Formula  Theory  Remark  k_AF (T = 300 K) [W m-1 K-1]  Thermal diffusivity (300 K) [mm²/s]
In₀.₁₄Ga₀.₀₈Te₀.₇₃Se₀.₀₅ glass  r2SCAN+rVV10  a learned potential made the glass; this method failed its lab check; its conductivities tend to be low  0.136  0.117
amorphous Sn63Ga32Zn5 oxide  r2SCAN+rVV10  a learned potential made the glass; this method failed its lab check; its conductivities tend to be low  0.848  0.334
Ti₀.₆Zr₀.₂₅Al₀.₁₅O₁.₉₂₅ glass  r2SCAN+rVV10  a learned potential made the glass; this method failed its lab check; its conductivities tend to be low  1.16  0.441
In₀.₆₄Ga₀.₂₃Hf₀.₁₃O₁.₅₆₅ glass  r2SCAN+rVV10  a learned potential made the glass; this method failed its lab check; its conductivities tend to be low  0.786  0.313
C-H glass (6 at.% H, balance C, 3.468 g/cm3)  r2SCAN+rVV10  a learned potential made the glass; the glass is under strong stress; this method failed its lab check; its conductivities tend to be low  2.65  1.37
Sn₀.₅₇Zn₀.₂₇Mg₀.₁₆O₁.₅₇ glass  r2SCAN+rVV10  a learned potential made the glass; this method failed its lab check; its conductivities tend to be low  0.810  0.319
In₀.₉Sn₀.₁Ox glass  r2SCAN+rVV10  a learned potential made the glass; this method failed its lab check; its conductivities tend to be low  0.811  0.328
zirconium lanthanum oxynitride glass (La/(Zr+La) = 0.05, N/(N+O) = 0.2)  r2SCAN+rVV10  a learned potential made the glass; this method failed its lab check; its conductivities tend to be low  0.993  0.409
Hf₀.₆₅Mg₀.₁₈Al₀.₁₇O₁.₇₃₅ glass  r2SCAN+rVV10  a learned potential made the glass; this method failed its lab check; its conductivities tend to be low  0.836  0.324
amorphous Si66Ti25Sr9 oxide  r2SCAN+rVV10  a learned potential made the glass; this method failed its lab check; its conductivities tend to be low  0.844  0.453
amorphous La60Al21Hf19 oxide  r2SCAN+rVV10  a learned potential made the glass; this method failed its lab check; its conductivities tend to be low  0.734  0.335
In₀.₃₉Ga₀.₃Zn₀.₁₉Sn₀.₁₂O₁.₄₆₅ glass  r2SCAN+rVV10  a learned potential made the glass; this method failed its lab check; its conductivities tend to be low  0.795  0.311